## LaMg2CrN4 in Pmn2_1, orthorhombic
r2SCAN results
energy above the convex hull: 80 meV atom⁻¹
cohesive energy E_c: 4.77 eV/atom
crystallographic density D_x: 4.42 g cm⁻³

## Hf3CoGe2 in Pnma, (001) surface, 15.4 Å film
HSE06 results
density of electronic states g(E) within roughly 0.2 eV on either side of the Fermi level: 0.477 states/eV per atom

## WPt8 in I4/mmm, tetragonal
rev-vdW-DF2 results
atomic volume: 15.4 Å^3/atom

## ordered In0.5Al0.5S in I4/mcm, tetragonal, (100) face, 11.7-Å-thick slab
PBEsol results
density of electronic states g(E) within roughly 0.2 eV on either side of the Fermi level: 0.112 states/eV per atom

## HfZr3N in Pmn2_1, orthorhombic
r2SCAN results
nearest-neighbour bond length d(Hf–N): 2.22 Å
nearest-neighbour bond length d(Zr–N): 2.26 Å

## a-SiO2-ZrO2 (molar ratio 75:25)
r2SCAN results
remark: a learned potential made the glass
low-frequency dielectric constant: 5.86

## a-Sb49S32Ge19
r2SCAN with HSE06's shift results
remark: a learned potential made the glass
refractive index at a wavelength of 1550 nm: 4.620

## BaNiCuSi in P-6m2
r2SCAN results
real permittivity ε′ at 633 nm: -2.7
ε_2 at 633 nm: 9.7

## PrCuSn in P63/mmc
r2SCAN+SOC results
remark: The undoped crystal's own electrons and holes change the coefficient by 10 μV/K or more up to 10²¹ per cm³ at 300 K, up to 10²¹ at 600 K and up to 10²¹ at 900 K, and the second set's often at heavier doping and lower temperature too. Those values, of which some even have their sign reversed, hang on the overlap, and on giving electrons and holes the same relaxation time. r2SCAN can close a real gap. In the DFT code and without spin-orbit coupling, HSE06 gives these bands no gap
thermopower S (undoped, a direction, 300 K): -8 uV/K
thermopower S (undoped, a direction, 600 K): -17 uV/K
thermopower S (undoped, a direction, 900 K): -22 uV/K
undoped thermopower at 300 K with ∇T along c: 10 uV/K
undoped thermopower at 600 K with ∇T along c: 2 uV/K
undoped thermopower at 900 K with ∇T along c: -16 uV/K

## ordered CdTe0.75Se0.25 in P-43m, cubic, holes
HSE06+SOC results
Seebeck coefficient at 300 K and a carrier concentration of 1e+18 cm⁻³: 472 uV/K
Seebeck coefficient at 300 K and a carrier concentration of 1e+19 cm⁻³: 278 uV/K
Seebeck coefficient at 300 K and a carrier concentration of 1e+20 cm⁻³: 111 uV/K
Seebeck coefficient at 300 K and a carrier concentration of 1e+21 cm⁻³: 32 uV/K

## SnCdS2 in R-3m, rhombohedral
N12 results
atomic volume: 21.9 Å^3/atom

## Hg(IO3)2 in P21
r2SCAN+rVV10 results
bulk modulus divided by modulus of rigidity: 2.53
longitudinal sound velocity: 3.32 km s⁻¹
transverse sound velocity: 1.69 km s⁻¹
Debye-averaged speed of sound: 1.89 km s⁻¹
Θ_D: 226 K
κ_L,min: 0.60 W/m·K

## HgZnBe2Te4 in I-4
G0W0 with spin-orbit coupling results
calculated bandgap energy: 2.20 eV

## Sc4Rh7Ge6 in Im-3m, cubic
r2SCAN results
B_0: 166 GPa

## Ir5Si3 in P6_3/mmc, hexagonal
r2SCAN results
atomic volume: 14.2 Å^3/atom

## Fe2Ni3Ir2 in C2/m, monoclinic
r2SCAN results
fractional change in magnetic moment per fractional change in volume: 0.77
modulus of hydrostatic compression: 234 GPa